Calculated properties

Be₂CuAlS₄ (I4̄2m, tetragonal) was studied in PET-MAD-S 1.6 (machine-learned potential), where its lowest q = 0 optical phonon frequency ν_opt (minus sign if imaginary) equals 118.5 cm-1.
CaZr₂Ir₂ (I4/mmm, tetragonal) (+3% biaxial strain in the (001) plane) was studied in HSE06, where its lowest q = 0 optical phonon frequency ν_opt (minus sign if imaginary) equals 97.65 cm-1.
hexagonal Pd₂Ge (P6̄2m, hexagonal) (+3.6% shear strain between [0001] and [11-20]) was studied in r2SCAN, where its lowest q = 0 optical phonon frequency ν_opt (minus sign if imaginary) equals 54.69 cm-1.
Within PET-OMAD-S (machine-learned potential), Ba₂BiI (R3̄m, rhombohedral) is found to have a lowest q = 0 optical phonon frequency ν_opt (minus sign if imaginary) of 50.70 cm-1, a κl,avg (300 K) of 0.852 W/mK, a κL (⊥ c, 300 K) of 0.962 W/mK, a lattice thermal conductivity κL along c at room temperature of 0.632 W/mK and a directionally averaged lattice thermal conductivity at room temperature without isotope scattering of 0.852 W/mK.
Ti₆Nb₂VZn₃ (Cmmm, orthorhombic) (-2.4% biaxial strain in the (001) plane) was studied in r2SCAN, where its lowest q = 0 optical phonon frequency ν_opt (minus sign if imaginary) equals 18.23 cm-1.
Within PBEsol, La3AuS6 (P-1) (-2.4% biaxial strain in the (001) plane) is found to have a lowest q = 0 optical phonon frequency ν_opt (minus sign if imaginary) of 29.20 cm-1.
RuCoPbO₆ (P312, trigonal) (at 6 GPa) was studied in PBEsol (remark: doubtful), where its lowest q = 0 optical phonon frequency ν_opt (minus sign if imaginary) equals 60.00 cm-1.
Within PET-OMAD-S (machine-learned potential), TaVCu6Zn4 (I4/mmm) is found to have a lowest q = 0 optical phonon frequency ν_opt (minus sign if imaginary) of 86.90 cm-1.
Al4SbP3 (P21) (on the lattice of Al4SbAs3) was studied in PBEsol, where its lowest q = 0 optical phonon frequency ν_opt (minus sign if imaginary) equals 76.99 cm-1.
Within PBEsol, Ruddlesden-Popper K₃Zn₂F₇ is found to have a lowest q = 0 optical phonon frequency ν_opt (minus sign if imaginary) of 62.70 cm-1, an average ε∞ of 2.297, an orientationally averaged refractive index in the long-wavelength limit of 1.516 and a birefringence n∥ − n⊥ relative to the optic axis of -0.010.
KLa₂NbO₆ (C2/m, monoclinic) was studied in PET-MAD-S 1.6 (machine-learned potential), where its lowest q = 0 optical phonon frequency ν_opt (minus sign if imaginary) equals 92.65 cm-1.
ZrHfN2 (Pmma) was studied in PBEsol, where its lowest q = 0 optical phonon frequency ν_opt (minus sign if imaginary) equals 131.4 cm-1, its electron-phonon coupling constant λ equals 0.352 and its electron mean free path at room temperature equals 10.00 nm.
Within MACE-MPA-0+D3(BJ) (machine-learned potential), α-N (Pa-3) (at 1 GPa) (remark: doubtful: the result may have an error that comes from the set-up or the analysis) is found to have a lowest q = 0 optical phonon frequency ν_opt (minus sign if imaginary) of 41.03 cm-1.
ZnY₃N (Pmmm, orthorhombic) (on the lattice of MgY3N) was studied in r2SCAN, where its lowest q = 0 optical phonon frequency ν_opt (minus sign if imaginary) equals 59.84 cm-1.
Within PBEsol, Al₂TeS (R3m, rhombohedral) (on the lattice of Ga2TeS) is found to have a lowest q = 0 optical phonon frequency ν_opt (minus sign if imaginary) of 106.9 cm-1.
Within SG4, TiVMoPt (F4̄3m, cubic) is found to have a lowest q = 0 optical phonon frequency ν_opt (minus sign if imaginary) of 162.1 cm-1.